Calculated properties

* RhPd$_4$Pt$_4$ (I4/mmm): DFT-r2SCAN single-crystal elastic constant C11 345 GPa, single-crystal elastic constant C12 129 GPa, single-crystal elastic constant C13 187 GPa, single-crystal elastic constant C33 298 GPa, single-crystal elastic constant C44 104 GPa, single-crystal elastic constant C66 54.8 GPa
* Zn$_2$TaN$_3$ (Cmc2$_1$): DFT-r2SCAN single-crystal elastic constant C44 58.3 GPa, single-crystal elastic constant C55 55.9 GPa, single-crystal elastic constant C66 58.8 GPa
* BaZn$_2$F$_6$ (P$\bar{3}$1m): DFT-r2SCAN single-crystal elastic constant C11 103 GPa, single-crystal elastic constant C12 59.8 GPa, single-crystal elastic constant C13 50.6 GPa, single-crystal elastic constant C33 81.1 GPa, single-crystal elastic constant C44 30.7 GPa, single-crystal elastic constant C15 13.4 GPa
* YZrZn$_4$ (Pmmm): DFT-r2SCAN single-crystal elastic constant C11 116 GPa, single-crystal elastic constant C12 60.5 GPa, single-crystal elastic constant C13 65.6 GPa, single-crystal elastic constant C22 196 GPa, single-crystal elastic constant C23 46.7 GPa, single-crystal elastic constant C33 185 GPa
* Rb$_2$Ni$_3$Se$_4$ (Fddd): DFT-r2SCAN single-crystal elastic constant C11 64.8 GPa, single-crystal elastic constant C12 34.6 GPa, single-crystal elastic constant C13 10.9 GPa, single-crystal elastic constant C22 63.4 GPa, single-crystal elastic constant C23 9.8 GPa, single-crystal elastic constant C33 23.3 GPa
* Ca2MgAg3 (P63/mmc): DFT-r2SCAN single-crystal elastic constant C11 86.3 GPa, single-crystal elastic constant C12 35.4 GPa, single-crystal elastic constant C13 32.4 GPa, single-crystal elastic constant C33 81.6 GPa, single-crystal elastic constant C44 14.8 GPa
* KNd2NbO6 (C2/m): DFT-r2SCAN single-crystal elastic constant C11 214 GPa, single-crystal elastic constant C12 52.2 GPa, single-crystal elastic constant C13 67.8 GPa, single-crystal elastic constant C22 229 GPa, single-crystal elastic constant C23 64.7 GPa, single-crystal elastic constant C33 171 GPa
* dichromium carbide (Pnnm): DFT-r2SCAN single-crystal elastic constant C11 211 GPa, single-crystal elastic constant C12 98.7 GPa, single-crystal elastic constant C13 46.0 GPa, single-crystal elastic constant C22 328 GPa, single-crystal elastic constant C23 55.2 GPa, single-crystal elastic constant C33 250 GPa
* Nb2NiSe6 (C2/m): r²SCAN+rVV10 single-crystal elastic constant C11 40.5 GPa, single-crystal elastic constant C12 12.8 GPa, single-crystal elastic constant C13 18.6 GPa, single-crystal elastic constant C22 145 GPa, single-crystal elastic constant C23 26.5 GPa, single-crystal elastic constant C33 140 GPa
* La$_2$IrAgAu (P4/nmm): DFT-r2SCAN single-crystal elastic constant C11 98.4 GPa, single-crystal elastic constant C12 63.9 GPa, single-crystal elastic constant C13 55.5 GPa, single-crystal elastic constant C33 111 GPa, single-crystal elastic constant C44 26.0 GPa, single-crystal elastic constant C66 30.9 GPa
* CoV$_5$(PO$_4$)$_6$ (P1): r²SCAN+U single-crystal elastic constant C45 -5.5 GPa, single-crystal elastic constant C46 -3.6 GPa, single-crystal elastic constant C56 8.2 GPa
* Y$_4$Te$_2$SeS$_4$ (C2/m): r²SCAN+rVV10 single-crystal elastic constant C11 104 GPa, single-crystal elastic constant C12 39.8 GPa, single-crystal elastic constant C13 38.0 GPa, single-crystal elastic constant C22 98.6 GPa, single-crystal elastic constant C23 38.8 GPa, single-crystal elastic constant C33 101 GPa
* Zr4PSe5 (C2/m): DFT-r2SCAN single-crystal elastic constant C11 158 GPa, single-crystal elastic constant C12 30.3 GPa, single-crystal elastic constant C13 17.6 GPa, single-crystal elastic constant C22 152 GPa, single-crystal elastic constant C23 51.4 GPa, single-crystal elastic constant C33 114 GPa
* sodium phosphate dibasic (P2$_1$/c): DFT-r2SCAN single-crystal elastic constant C44 32.1 GPa, single-crystal elastic constant C55 27.8 GPa, single-crystal elastic constant C66 31.8 GPa, single-crystal elastic constant C15 -0.8 GPa, single-crystal elastic constant C25 3.9 GPa, single-crystal elastic constant C35 5.6 GPa
* C$_{12}$H$_{16}$CdK$_2$N$_{12}$O$_{16}$ (C2/m): r²SCAN+rVV10 single-crystal elastic constant C11 53.0 GPa, single-crystal elastic constant C12 31.1 GPa, single-crystal elastic constant C13 28.4 GPa, single-crystal elastic constant C22 95.4 GPa, single-crystal elastic constant C23 21.2 GPa, single-crystal elastic constant C33 35.3 GPa
* Na$_2$AuBi (Cmcm): r²SCAN+rVV10 single-crystal elastic constant C44 25.1 GPa, single-crystal elastic constant C55 11.9 GPa, single-crystal elastic constant C66 6.2 GPa
* FeSc$_2$SnO$_6$ (P1): r²SCAN+U single-crystal elastic constant C44 58.0 GPa, single-crystal elastic constant C55 73.8 GPa, single-crystal elastic constant C66 73.8 GPa, single-crystal elastic constant C14 -0.2 GPa, single-crystal elastic constant C15 3.6 GPa, single-crystal elastic constant C16 2.8 GPa
* FeTaTe3 (P21/m): r²SCAN+rVV10 single-crystal elastic constant C46 -4.6 GPa
* V$_6$FeRh (Cmmm): DFT-r2SCAN single-crystal elastic constant C11 307 GPa, single-crystal elastic constant C12 102 GPa, single-crystal elastic constant C13 101 GPa, single-crystal elastic constant C22 272 GPa, single-crystal elastic constant C23 158 GPa, single-crystal elastic constant C33 267 GPa
* Ca$_4$PdN (C2/c): DFT-r2SCAN single-crystal elastic constant C11 78.0 GPa, single-crystal elastic constant C12 20.7 GPa, single-crystal elastic constant C13 39.2 GPa, single-crystal elastic constant C22 63.3 GPa, single-crystal elastic constant C23 23.0 GPa, single-crystal elastic constant C33 74.1 GPa
* TiNb$_5$C$_5$ (C2/m): DFT-r2SCAN single-crystal elastic constant C11 527 GPa, single-crystal elastic constant C12 120 GPa, single-crystal elastic constant C13 178 GPa, single-crystal elastic constant C22 562 GPa, single-crystal elastic constant C23 116 GPa, single-crystal elastic constant C33 505 GPa
* SrIrGa$_2$ (Cmcm): DFT-r2SCAN single-crystal elastic constant C44 31.0 GPa, single-crystal elastic constant C55 57.9 GPa, single-crystal elastic constant C66 19.5 GPa
* CsCl-type cobalt monosilicide (Pm$\bar{3}$m): DFT-r2SCAN single-crystal elastic constant C11 324 GPa, single-crystal elastic constant C12 162 GPa, single-crystal elastic constant C44 101 GPa
* C16H6O8Pb2 (C2/m): r²SCAN+rVV10 single-crystal elastic constant C46 7.1 GPa